Rb$_3$Th$_2$NpN$_6$ (C2/m) was studied in DFT (r2SCAN), where its electron DOS mass m$_{de}$ equals 28 m0, its effective density of states for electrons at room temperature equals 3.8e+21 per cm³, its energy separation to the next conduction band equals 0.44 eV, its effective mass of a hole (m*$_h$) equals 1.5 m0, its hole density-of-states effective mass equals 3.3 m0 and its valence band effective density of states N$_v$ at room temperature equals 1.5e+20 per cm³.

Within r2SCAN+U, Li6FeBr6Cl2 (I4/mmm) is found to have an electron DOS mass m$_{de}$ of 15 m0, an effective density of states for electrons at room temperature of 1.5e+21 per cm³, a separation between the lowest conduction band and the next one of the same spin of 0.20 eV, an effective mass of a hole (m*$_h$) of 45 m0, a hole density-of-states effective mass of 15 m0 and a valence band effective density of states N$_v$ at room temperature of 1.5e+21 per cm³.

Within DFT (r2SCAN), GeO$_2$ (I$\bar{4}$m2) is found to have an electron DOS mass m$_{de}$ of 0.52 m0, an effective density of states for electrons at room temperature of 9.3e+18 per cm³, an energy separation to the next conduction band of 3.00 eV, an effective mass of a hole (m*$_h$) of 11 m0, a hole density-of-states effective mass of 7.5 m0 and a valence band effective density of states N$_v$ at room temperature of 5.1e+20 per cm³.

KNaWS$_4$ (P2$_1$/m) was studied in r2SCAN+rVV10, where its electron DOS mass m$_{de}$ equals 1.1 m0, its effective density of states for electrons at room temperature equals 2.9e+19 per cm³, its energy separation to the next conduction band equals 0.44 eV, its effective mass of a hole (m*$_h$) equals 1.5 m0, its hole density-of-states effective mass equals 4.1 m0 and its valence band effective density of states N$_v$ at room temperature equals 2.1e+20 per cm³.